Within DFT (PBEsol), NbCoNi4 (F-43m) is found to have a net magnetic moment of 1.78 μB per formula unit.
Within DFT (r2SCAN), Ca₂Al₄Si₅O₁₈ (Cccm) is found to have a magnetic moment of 0.00 μB/formula unit.